Crystal & Symmetry & Case & Method & Remark & Electron effective mass m* [m_0] \\
\hline
RbKAuBi & P2₁/m, no. 11 & - & r2SCAN+D4 & - & 0.49 \\
InAl7As8 & Pmm2 & - & PBEsol+D3(BJ) & doubtful & 0.43 \\
RbTlSn2Cl6 & R3 & - & DFT-r2SCAN & doubtful: it relaxed to a cell whose proportions differ from the given one's by over 8% & 1.04 \\
Zn3TeS2 & Cc & - & DFT-r2SCAN & - & 0.17 \\
BaTaVO₆ & P3, no. 143 & - & DFT-r2SCAN & - & 11.00 \\
Na₂Mg₃Cl₈ & R3̄m, no. 166 & - & DFT-r2SCAN & - & 0.41 \\
BeHg₃TeS₃ & R3m, no. 160 & - & DFT-r2SCAN & - & 0.10 \\
In₄Ga₂Se₅S & P3m1, no. 156 & pressure: 4 GPa & rev-vdW-DF2 & - & 0.07 \\